Calculated properties

| compound | space group | method | result |
|---|---|---|---|
| YMg4Zr3 | Im-3m | r2SCAN meta-GGA | unit cell volume (Z = 2) 368.6 Å³; volume per atom 23.04 Å³ |
| LiIrGa2 | Fm-3m, cubic | SG4 | volume of the unit cell (16 atoms) 217.4 Å³ |
| Sr3B2S6 | C2/c, monoclinic | r2SCAN+rVV10 | volume of the unit cell (Z = 4) 1011 Å³; volume per atom 22.98 Å³ |
| Ra2SrSc2O6 | I4/mmm, tetragonal | r2SCAN meta-GGA | cell volume (22 atoms) 365.0 Å³; volume per atom 16.59 Å³ |
| CuZn2 | C2/m | r2SCAN meta-GGA | unit cell volume 155.2 Å³; number of formula units Z 4 |
| Ti2SnO5 | Cmcm, orthorhombic | r2SCAN meta-GGA | unit cell volume 385.0 Å³; number of formula units Z 4 |
| Hg2TeF5 | P41212 | r2SCAN+rVV10 | volume of the conventional unit cell 581.1 Å³; number of formula units Z 4 |
| YInSe2 | R-3m, rhombohedral | PET-OMAD-S (machine-learned potential) | volume of the conventional unit cell (hexagonal axes, Z = 3) 326.8 Å³ |
| BiRuFe2O6 | R3, rhombohedral | MACE-MPA-0 (machine-learned potential) | conventional cell volume (hexagonal axes) 370.6 Å³; number of atoms in the cell 30; volume per atom 12.35 Å³ |
| SrMgSi | Pnma | r2SCAN meta-GGA | unit cell volume (Z = 4) 303.9 Å³; volume per atom 25.32 Å³ |
| vacancy-ordered double perovskite Cs2HfBr6 | Fm-3m | r2SCAN meta-GGA | volume of the conventional unit cell (Z = 4) 1322 Å³; volume per atom 36.71 Å³ |
| KMgBr3 | P6_3/mmc, hexagonal | r2SCAN+rVV10 | volume of the unit cell 297.3 Å³; number of atoms in the cell 10 |
| CsVCl6 | C2/m | SevenNet-0 (machine-learned potential) | unit cell volume 518.5 Å³; number of atoms in the cell 16 |
| TiMoC | P3m1 | DFT (PBEsol) | cell volume 36.92 Å³; number of formula units Z 1 |
| Sr4Se3 | R-3m | r2SCAN+rVV10 | cell volume (hexagonal axes) 721.1 Å³; number of formula units Z 3 |
| fluorite-type PtSn2 | - | PET-OMAD-S (machine-learned potential) | cell volume (12 atoms) 268.2 Å³ |